DFT results

We ran DFT-r2SCAN on orthorhombic Zn9Ca3Si2 (Immm) and found that its plasma frequency is 4.45 eV, its rms Fermi velocity is 6.08 ×10⁵ m/s, its resistivity times mean free path is 16.1 ×10⁻¹⁶ Ω m², its lowest plasma frequency is 3.73 eV, its highest plasma frequency is 5.59 eV and its resistivity times mean free path along best axis is 10.5 ×10⁻¹⁶ Ω m².

When tetragonal Sn2TlBr5 (I4/mcm) is calculated with r²SCAN+rVV10, the electrons per atom (filled shells, Br 4p) is 5.3 and the band centre from the valence band top (filled shells, Br 4p) is -1.97 eV.

We ran r²SCAN+U on rhombohedral GaCuLa2O6 (R32) and found that its largest atomic moment is 0.88 μB, its magnetisation is 0.00 T and its lead of parallel spins over the best other order is -266 meV per magnetic atom.

When the neutral point defect U_Cd in orthorhombic CdUO4 (Cmmm) (simulation box of 24 atoms) is calculated with mBEEF, the net spin moment of the cell is 4.002 μB and the largest spin moment on one atom is 1.096 μB.

We ran DFT-r2SCAN on hexagonal Al2PdIrTi2 (P-6m2) and found that its nearest neighbours (Ir–Al) is 2.55 Å, its nearest neighbours (Pd–Al) is 2.55 Å and its nearest neighbours (Ti–Ti) is 2.55 Å.

When Hf5Ge3 on a 3C-SiC(110) substrate is calculated with r²SCAN with HSE06 band edges (remark: this method failed its lab check), the electron barrier is 0.78 eV and the hole barrier is 1.44 eV.

We ran r²SCAN with HSE06 band edges on the point defect Vac_Ti in orthorhombic TiSrO3 (Imma) (under the most favorable growth conditions for the defect) (remark: further charges may be stable; By its imaginary polar vibration the perfect crystal would distort at 0 K, and these numbers are for the undistorted form) and found that its formation energy with Fermi level in mid gap is 2.89 eV.

When monoclinic VNbO4 (P2/c) is calculated with r²SCAN+U, the shear modulus is 79.9 GPa, the Young's modulus is 213 GPa, the Poisson ratio is 0.33, the density is 5.26 g/cm³, the hydrostatic bulk modulus is 210 GPa and the universal anisotropy index is 0.57.

We ran DFT-r2SCAN on Ca2Ag3InGa4 (P-4m2) and found that its colour CIELAB (L*) is 80, its colour CIELAB (a*) is 4, its colour CIELAB (b*) is 7 and its colour CIELAB (C*) is 8.

We ran r²SCAN shifted to the HSE06 gap on rhombohedral La3PbO6 (R-3) and found that its onset of direct absorption at 1 per μm is 3.10 eV, its theoretical onset above band gap is 0.18 eV, its onset of direct absorption at 10 per μm is 4.16 eV, its direct absorption at 589 nm is 0.00 per μm and its efficiency of an ideal solar cell 0.5 μm thick by direct absorption is 1.6 %.

We ran DFT-HSE06 on orthorhombic AlSc5N6 (Pmmm) and found that its theoretical smallest direct gap is 1.193 eV.

When trigonal MnErCsBr6 (P312) is calculated with DFT-HSE06 (remark: 4f levels left out), the theoretical band gap is 4.91 eV.

When holes in tetragonal Ca2Ba2As2O (I4/mmm) is calculated with HSE06+SOC, the highest power factor over relaxation time (300 K) is 3.3 ×10¹⁰ W/(m K² s) and the highest power factor over relaxation time (900 K) is 22 ×10¹⁰ W/(m K² s).

When Bi3MnS6 (P21/m) is calculated with DFT-r2SCAN, the volume is 24.7 Å³ per atom.

When the (100) surface of Sc2Cd3In3 (Pmmm) is calculated with DFT-r2SCAN, the surface energy is 1.06 J/m².

When hexagonal CoCN2 (P63/mmc) is calculated with DFT-r2SCAN, the lowest optical phonon at the zone centre (negative if imaginary) is 75.58 cm⁻¹.